Simulation summary

Compound & Symmetry & Case & Method & Remark & Result \\
\hline
ZrHfO$_{4}$ & Pc, #7 & oxygen self-interstitial, compositionally ordered alloy & DFT-HSE06 & - & total spin moment for q = 0 0 μB; total spin moment for q = -2 0 μB \\
α-quartz SiO$_{2}$ & P3$_{2}$21, #154 & carbon–sulfur complex (C$_\text{O}$–S$_\text{O}$) & DFT-HSE06 & C_O–S_O(-1) has rearranged away from the named sites & total spin moment for q = -1 1 μB \\
BN & F$\bar{4}$3m, #216 & sulfur–vacancy complex (S$_\text{N}$–V$_\text{N}$) & DFT-HSE06 & S_N–v_N(-2) can rearrange into a lower defect; S_N–v_N(-2) has rearranged away from the named sites; S_N–v_N can rearrange into a lower defect & total spin moment for q = -2 0 μB \\
monoclinic ZrO$_{2}$ & - & lanthanum–lanthanum complex (La$_\text{Zr}$–La$_\text{Zr}$) & DFT-HSE06 & the host may rearrange around La_Zr–La_Zr(0) & total spin moment for q = 0 0 μB \\
GaN & - & carbon–vacancy complex (C$_\text{N}$–V$_\text{Ga}$) & DFT-HSE06 & C_N–v_Ga can rearrange into a lower defect & total spin moment for q = -3 1 μB \\
InP & - & carbon–vacancy complex (C$_\text{P}$–V$_\text{In}$) & DFT-HSE06 & C_P–v_In(0) can rearrange into a lower defect; C_P–v_In can rearrange into a lower defect & total spin moment for q = 0 0 μB \\
alpha-Al$_{2}$O$_{3}$ & - & carbon–silicon complex (C$_\text{O}$–Si$_\text{Al}$) & DFT-HSE06 & - & total spin moment for q = +3 0 μB; total spin moment for q = +2 1 μB; total spin moment for q = +1 2 μB; total spin moment for q = 0 1 μB; total spin moment for q = -1 0 μB; total spin moment for q = -3 0 μB \\
GaP & - & zinc–vacancy complex (Zn$_\text{Ga}$–V$_\text{Ga}$) & DFT-HSE06 & Zn_Ga–v_Ga(0) can rearrange into a lower defect; the host may rearrange around Zn_Ga–v_Ga(0); Zn_Ga–v_Ga can rearrange into a lower defect & total spin moment for q = 0 2 μB \\
4H-SiC & P63mc & Ga on Si's site next to S on C's site & DFT-HSE06 & - & total spin moment for q = +1 0 μB; total spin moment for q = 0 1 μB \\
diamond (C) & - & silicon–tin complex (Si$_\text{C}$–Sn$_\text{C}$) & DFT-HSE06 & Si_C–Sn_C(-2) may not be converged & total spin moment for q = -2 0 μB \\
Si$_{2}$N$_{2}$O & Cmc2$_{1}$, #36 & fluorine–vacancy complex (F$_\text{O}$–V$_\text{O}$) & DFT-HSE06 & - & total spin moment for q = +3 0 μB; total spin moment for q = +1 0 μB; total spin moment for q = -1 0 μB; total spin moment for q = -2 1 μB \\
zinc blende SiGe & - & boron–fluorine complex (B$_\text{Ge}$–F$_\text{i}$), compositionally ordered alloy & DFT-HSE06 & B_Ge–F_i(0) can rearrange into a lower defect; B_Ge–F_i can rearrange into a lower defect & total spin moment for q = 0 0 μB \\